Fddd TiGe2(111) on P4/nmm PrOI(001) by r2SCAN+rVV10 with HSE06 band edges (remark: this method failed a lab check: a barrier's change between two metals on one substrate; 4f levels left out) → ΦBn 1.82 eV, ΦBp 2.50 eV
cubic yttrium hexaboride (110) deposited on cubic potassium magnesium fluoride (110), lattice match 2 by r2SCAN+rVV10 with HSE06 band edges (remark: this method failed a lab check: a barrier's change between two metals on one substrate) → ΦBn 2.63 eV, ΦBp 7.16 eV
amorphous Zr0.8La0.2O1.9 on 4H-SiC by r2SCAN with hybrid band edges (remark: a learned potential made the glass; this method failed a lab check: barrier for electrons) → conduction band offset Ec(Zr0.8La0.2O1.9) − Ec(4H-SiC) 0.40 eV
AlGaN2(0001) covered by PtCoO2 by r2SCAN with HSE06 band edges (remark: this method failed its lab check) → ΦBn 1.05 eV, ΦBp 3.14 eV
P63/mcm Zr5Ge3(10-10) on F-43m ScPtSb(110) by r2SCAN+rVV10 with HSE06 band edges (remark: this method failed a lab check: a barrier's change between two metals on one substrate) → ΦBn 0.911 eV, ΦBp -0.134 eV
amorphous Al2Hf2O7 on 4H-SiC by r2SCAN with hybrid band edges (remark: a learned potential made the glass; this method failed a lab check: barrier for electrons) → conduction band offset Ec(Al2Hf2O7) − Ec(4H-SiC) 1.24 eV
Ta2Se/ML α-In2Se3 (tetrahedral indium down) junction by r2SCAN+rVV10 with HSE06 band edges (remark: this method failed a lab check: a barrier's change between two contacts, against spectra) → ΦBn 0.119 eV, ΦBp 1.418 eV
3C-SiC(110) covered by dysprosium by r2SCAN with HSE06 band edges (remark: this method failed its lab check; 4f levels left out) → ΦBn 0.73 eV, ΦBp 1.49 eV
interface between rhenium(0001) and Pb-terminated lead titanate (100) by r2SCAN+rVV10 with HSE06 band edges → ΦBn 0.816 eV
monolayer WSSe (S side down) on NbC(100) by r2SCAN+rVV10 with HSE06 band edges (remark: this method failed a lab check: a barrier's change between two contacts, against spectra) → ΦBn 0.192 eV, ΦBp 1.74 eV
Ga2AsSb(110) covered by rhodium by r2SCAN with HSE06 band edges (remark: this method failed a lab check: a barrier's change between two contacts on one III–V crystal; this method failed a lab check: a barrier's change between two nitrides or other such compounds on Si or Ge) → ΦBn 0.15 eV, ΦBp 0.26 eV
InGaP2(110) covered by NiGa by r2SCAN with HSE06 band edges (remark: this method failed a lab check: a barrier's change between two contacts on one III–V crystal; this method failed a lab check: a barrier's change between two nitrides or other such compounds on Si or Ge) → ΦBn 0.82 eV, ΦBp 0.92 eV
hexagonal ZrNi3(10-10) deposited on orthorhombic zinc germanium nitride (100) by r2SCAN+rVV10 with HSE06 band edges (remark: this method failed a lab check: a barrier's change between two metals on one substrate) → ΦBn 1.64 eV, ΦBp 1.63 eV
orthorhombic nickel monoboride (010) deposited on indium monoselenide (0001) [P6_3/mmc] by r2SCAN+rVV10 with HSE06 band edges (remark: this method failed a lab check: a barrier's change between two metals on one substrate) → ΦBn 0.03 eV, ΦBp 1.09 eV
titanium disilicide (111) [Fddd] deposited on tetragonal hafnium germanate (103) by r2SCAN+rVV10 with HSE06 band edges (remark: this method failed a lab check: a barrier's change between two metals on one substrate) → ΦBn 1.71 eV, ΦBp 4.54 eV
cubic copper(110) deposited on orthorhombic V2MoO8(010) by r2SCAN+rVV10 with HSE06 band edges (remark: this method failed a lab check: a barrier's change between two metals on one substrate) → ΦBn -0.102 eV, ΦBp 2.05 eV